GeBiF5 in C2/c, constrained to the SnBiF5 lattice
functional: PBEsol
softest optical mode frequency at q = 0 (negative if unstable): -205.6 cm-1
average electronic part of the relative permittivity: 2.997
long-wavelength index of refraction (isotropic average): 1.731

PbZn7O8 in P3m1
functional: MACE-MPA-0+D3(BJ) (machine-learned potential)
softest optical mode frequency at q = 0 (negative if unstable): 51.56 cm-1

LaPd4Zn in Cmmm, -1.5% biaxial strain in the (100) plane
functional: PET-OMat-S (machine-learned potential)
softest optical mode frequency at q = 0 (negative if unstable): 53.98 cm-1

Lu3O4Br in P4/mmm, on the lattice of La3O4Br
functional: r2SCAN
softest optical mode frequency at q = 0 (negative if unstable): -59.77 cm-1
average electronic part of the relative permittivity: 3.785
long-wavelength index of refraction (isotropic average): 1.945
Δn (ne − no): -0.170

TaP in I41md
functional: LDA
softest optical mode frequency at q = 0 (negative if unstable): 145.9 cm-1

θ-alumina in C2/m, ε_[010] = -0.5%, uniaxial
functional: r2SCAN
softest optical mode frequency at q = 0 (negative if unstable): 196.2 cm-1
average electronic part of the relative permittivity: 2.971
long-wavelength index of refraction (isotropic average): 1.724
experiment: unstrained Al2O3 (phase not stated): electronic permittivity 3.1; unstrained Al2O3 (sapphire, R-3c): refractive index 1.76 (visible)

GaPSSe3 in P1, under biaxial strain of +1.5% in the (001) plane
functional: PBEsol
softest optical mode frequency at q = 0 (negative if unstable): 52.66 cm-1
average electronic part of the relative permittivity: 7.259
long-wavelength index of refraction (isotropic average): 2.694

Al7P2As3Sb2 in R3m
functional: PBEsol
softest optical mode frequency at q = 0 (negative if unstable): 35.01 cm-1

AgCaAsS4 in I-4
functional: PBEsol
softest optical mode frequency at q = 0 (negative if unstable): 51.06 cm-1
average electronic part of the relative permittivity: 6.588
long-wavelength index of refraction (isotropic average): 2.567
Δn (ne − no): -0.290

Sr2CaGaN3 in P4/mmm
functional: BEEF-vdW
softest optical mode frequency at q = 0 (negative if unstable): -64.36 cm-1

Nb2W5 in R-3m, under biaxial strain of -0.5% in the (0001) plane
functional: r2SCAN
softest optical mode frequency at q = 0 (negative if unstable): 141.7 cm-1

Ta2CN in P3m1, under biaxial strain of -1% in the (0001) plane
functional: PBEsol
softest optical mode frequency at q = 0 (negative if unstable): 76.96 cm-1